Simulation summary

Calculations on Ta2P [Pnma] with PET-OMat-S (machine-learned potential) yield a Voigt–Reuss–Hill shear modulus of 89.38 GPa, a Young's modulus E in the Hill approximation of 234.0 GPa, a Poisson's ratio (Hill) of 0.309, a polycrystalline P-wave velocity of 4.861 km/s, a transverse acoustic velocity vT in polycrystalline form of 2.557 km/s and a Debye characteristic temperature from elastic data of 338.5 K.
Calculations on rhombohedral Cr₂MnGeTe₆ [R3] with r2SCAN+rVV10 yield a ρλ along the worst axis of 58.8 ×10⁻¹⁶ Ω m² and a degree of transport spin polarisation of 41 %.
Calculations on tolovkite (IrSbS) with r²SCAN (remark: signs depend on the cell's orientation) yield a linear EO (Pockels) coefficient r41 of 0.40 pm/V.
Calculations on orthorhombic NbC₂H₆SeCl₅ [Cmc2₁] with r2SCAN+rVV10 shifted to the HSE06 gap yield an index of refraction along a at a wavelength of 589 nm of 2.17, an index of refraction for b-polarized light (589 nm) of 2.08 and a refractive index at 589 nm for light polarized along c of 2.13.
With r2SCAN+U, we obtain for monoclinic NpRb₂Cl₄F₂ [C2/m] a formation energy of -2.70 eV atom⁻¹.
Calculations on Ni2NbSn [Fm-3m] with PBE yield a formation energy of -0.20 eV atom⁻¹.
Calculations on monoclinic Ga₂SeS₂ [Cc] with r²SCAN yield an energy separation between the two highest valence bands of 0.34 eV.
Calculations on orthorhombic Bi₃EuO₄Cl₄ [Pmm2] with r2SCAN+rVV10 shifted to the HSE06 gap yield a calculated absorption threshold measured from the band-gap energy of 0.00 eV, an optical absorption edge at 10 μm⁻¹ (direct transitions only) of 3.49 eV, a direct-transition absorption coefficient α(589 nm) of 2.7 per μm and an ideal PCE at 0.5 μm absorber thickness (direct transitions only) of 21.6 %.